Calculations on Ba4RhPd in C2/c with r2SCAN+rVV10 yield a shear modulus of 7.7 GPa, a Young's modulus of 19.0 GPa, a Poisson ratio of 0.24, a density of 5.02 g/cm³, a hydrostatic bulk modulus of 10.3 GPa and a universal anisotropy index of 1.4.
Calculations on PdPt5 in P4/mmm with DFT-r2SCAN yield a shear modulus of 58.9 GPa, a Young's modulus of 164 GPa, a Poisson ratio of 0.39, a density of 19.7 g/cm³ and a hydrostatic bulk modulus of 247 GPa.
With DFT-r2SCAN, we obtain for Ca3AgGa3Ge2 in P-62m a shear modulus of 42.9 GPa, a Young's modulus of 104 GPa, a Poisson ratio of 0.21, a density of 5.12 g/cm³, a hydrostatic bulk modulus of 59.6 GPa and a universal anisotropy index of 0.22.
With DFT-r2SCAN, we obtain for Gd2B3C2 in Cmmm a shear modulus of 65.0 GPa, a Young's modulus of 170 GPa, a Poisson ratio of 0.31, a density of 7.07 g/cm³, a hydrostatic bulk modulus of 146 GPa and a universal anisotropy index of 10.